{"compound": "TmRh3C", "space_group": "Pm-3m", "system": "hole transport", "method": "HSE06", "maximum PF/τ at 300 K [×10¹⁰ W/(m K² s)]": 14, "maximum PF/τ at 600 K [×10¹⁰ W/(m K² s)]": 37, "maximum PF/τ at 900 K [×10¹⁰ W/(m K² s)]": 61}
{"compound": "TaCoNi2", "space_group": "Amm2", "method": "r²SCAN", "mean atomic volume [Å³ per atom]": 11.9}